Simulation summary

* Sc2MgHf [R-3m, no. 166]: r2SCAN PDOS(EF) of scandium 3d orbitals per eV per atom of Sc 0.76, PDOS(EF) of hafnium 5d orbitals per eV per atom of Hf 0.85
* Hf2CuGe [P2_1/m, no. 11]: r2SCAN PDOS(EF) of hafnium 5d orbitals per eV per atom of Hf 1.11, PDOS(EF) of copper 3d orbitals per eV per atom of Cu 0.23, PDOS(EF) of germanium 4s orbitals per eV per atom of Ge 0.012, PDOS(EF) of germanium 4p orbitals per eV per atom of Ge 0.19
* SrLaMg2Co [P4/mmm, no. 123]: r2SCAN PDOS(EF) of strontium 4d orbitals per eV per atom of Sr 0.60, PDOS(EF) of lanthanum 5d orbitals per eV per atom of La 0.60, PDOS(EF) of lanthanum 4f orbitals per eV per atom of La 0.10, PDOS(EF) of cobalt 3d orbitals per eV per atom of Co 0.42
* TiCu5Zn6 [Immm, no. 71]: r2SCAN PDOS(EF) of titanium 3d orbitals per eV per atom of Ti 1.42, PDOS(EF) of copper 3d orbitals per eV per atom of Cu 0.074, PDOS(EF) of zinc 3d orbitals per eV per atom of Zn 0.008
* La2PtAgGe4 [Amm2]: r2SCAN PDOS(EF) of lanthanum 5d orbitals per eV per atom of La 0.37, PDOS(EF) of lanthanum 4f orbitals per eV per atom of La 0.096, PDOS(EF) of platinum 5d orbitals per eV per atom of Pt 0.22, PDOS(EF) of silver 4d orbitals per eV per atom of Ag 0.070, PDOS(EF) of germanium 4s orbitals per eV per atom of Ge 0.052, PDOS(EF) of germanium 4p orbitals per eV per atom of Ge 0.26
* LaPdScSe3 [P2_1/m, no. 11]: r2SCAN PDOS(EF) of lanthanum 5d orbitals per eV per atom of La 0.036, PDOS(EF) of lanthanum 4f orbitals per eV per atom of La 0.008, PDOS(EF) of palladium 4d orbitals per eV per atom of Pd 0.057, PDOS(EF) of scandium 3d orbitals per eV per atom of Sc 0.037, PDOS(EF) of selenium 4p orbitals per eV per atom of Se 0.021
* RhAuBi4 [P4/mmm]: r²SCAN+rVV10 PDOS(EF) of rhodium 4d orbitals per eV per atom of Rh 0.41, PDOS(EF) of gold 5d orbitals per eV per atom of Au 0.066, PDOS(EF) of bismuth 6s orbitals per eV per atom of Bi 0.040, PDOS(EF) of bismuth 6p orbitals per eV per atom of Bi 0.30
* SrFe2IrO6(O2) [P-1, no. 2]: r²SCAN+U PDOS(EF) of strontium 4d orbitals per eV per atom of Sr 0.008, PDOS(EF) of iron 3d orbitals per eV per atom of Fe 0.009, PDOS(EF) of iridium 5d orbitals per eV per atom of Ir 0.29, PDOS(EF) of oxygen 2p orbitals per eV per atom of O 0.056
* Ba2Ir2Ga5 [P4/mmm, no. 123]: r2SCAN PDOS(EF) of barium 5d orbitals per eV per atom of Ba 1.02, PDOS(EF) of iridium 5d orbitals per eV per atom of Ir 0.50, PDOS(EF) of gallium 4s orbitals per eV per atom of Ga 0.019, PDOS(EF) of gallium 4p orbitals per eV per atom of Ga 0.33
* Ti6Co2Ir [Immm]: r2SCAN PDOS(EF) of titanium 3d orbitals per eV per atom of Ti 1.02, PDOS(EF) of cobalt 3d orbitals per eV per atom of Co 0.47, PDOS(EF) of iridium 5d orbitals per eV per atom of Ir 0.14
* Co4Ga3Sn [R-3m, no. 166]: r2SCAN PDOS(EF) of cobalt 3d orbitals per eV per atom of Co 0.38, PDOS(EF) of gallium 4s orbitals per eV per atom of Ga 0.015, PDOS(EF) of gallium 4p orbitals per eV per atom of Ga 0.11, PDOS(EF) of tin 5s orbitals per eV per atom of Sn 0.015, PDOS(EF) of tin 5p orbitals per eV per atom of Sn 0.14
* YbMgAu [Pnma, no. 62]: r2SCAN PDOS(EF) of ytterbium 5d orbitals per eV per atom of Yb 0.65, PDOS(EF) of ytterbium 4f orbitals per eV per atom of Yb 0.91, PDOS(EF) of gold 5d orbitals per eV per atom of Au 0.049
* LaNi2RhGa4 [R-3m, no. 166]: r2SCAN PDOS(EF) of lanthanum 5d orbitals per eV per atom of La 0.58, PDOS(EF) of lanthanum 4f orbitals per eV per atom of La 0.13, PDOS(EF) of nickel 3d orbitals per eV per atom of Ni 0.44, PDOS(EF) of rhodium 4d orbitals per eV per atom of Rh 0.39, PDOS(EF) of gallium 4s orbitals per eV per atom of Ga 0.046, PDOS(EF) of gallium 4p orbitals per eV per atom of Ga 0.23
* Ti4AgZn5 [P4/mmm, no. 123]: r2SCAN PDOS(EF) of titanium 3d orbitals per eV per atom of Ti 0.78, PDOS(EF) of silver 4d orbitals per eV per atom of Ag 0.033, PDOS(EF) of zinc 3d orbitals per eV per atom of Zn 0.013
* Ca2NiZn [Amm2]: r2SCAN PDOS(EF) of calcium 3d orbitals per eV per atom of Ca 0.43, PDOS(EF) of nickel 3d orbitals per eV per atom of Ni 0.39, PDOS(EF) of zinc 3d orbitals per eV per atom of Zn 0.009
* La6AgAl2 [Immm]: r2SCAN PDOS(EF) of lanthanum 5d orbitals per eV per atom of La 1.09, PDOS(EF) of lanthanum 4f orbitals per eV per atom of La 0.10, PDOS(EF) of silver 4d orbitals per eV per atom of Ag 0.095, PDOS(EF) of aluminum 3p orbitals per eV per atom of Al 0.52
* La2Ni4Ga3Sn [P-4m2, no. 115]: r2SCAN PDOS(EF) of tin 5p orbitals per eV per atom of Sn 0.35
* Lu4C7 [P2_1/c, no. 14]: r2SCAN PDOS(EF) of lutetium 5d orbitals per eV per atom of Lu 0.023, PDOS(EF) of lutetium 4f orbitals per eV per atom of Lu 0.001, PDOS(EF) of carbon 2p orbitals per eV per atom of C 0.018
* BaLa5Sn3 [P6_3/mcm, no. 193]: r2SCAN PDOS(EF) of barium 5d orbitals per eV per atom of Ba 1.30, PDOS(EF) of lanthanum 5d orbitals per eV per atom of La 0.73, PDOS(EF) of lanthanum 4f orbitals per eV per atom of La 0.088, PDOS(EF) of tin 5s orbitals per eV per atom of Sn 0.015, PDOS(EF) of tin 5p orbitals per eV per atom of Sn 0.16
* Ni2RhPt8 [P-1, no. 2]: r2SCAN PDOS(EF) of nickel 3d orbitals per eV per atom of Ni 0.98, PDOS(EF) of rhodium 4d orbitals per eV per atom of Rh 1.59, PDOS(EF) of platinum 5d orbitals per eV per atom of Pt 0.98
* V [Im-3m]: r2SCAN PDOS(EF) of vanadium 3d orbitals per eV per atom of V 1.45
* ScCuAu [I4mm, no. 107]: r2SCAN PDOS(EF) of scandium 3d orbitals per eV per atom of Sc 0.49, PDOS(EF) of copper 3d orbitals per eV per atom of Cu 0.029, PDOS(EF) of gold 5d orbitals per eV per atom of Au 0.037
* Mg5Hf [P4/mmm]: r2SCAN PDOS(EF) of hafnium 5d orbitals per eV per atom of Hf 1.19
* Ba2CaZn6 [P6/mmm, no. 191]: r2SCAN PDOS(EF) of barium 5d orbitals per eV per atom of Ba 1.04, PDOS(EF) of calcium 3d orbitals per eV per atom of Ca 0.56, PDOS(EF) of zinc 3d orbitals per eV per atom of Zn 0.005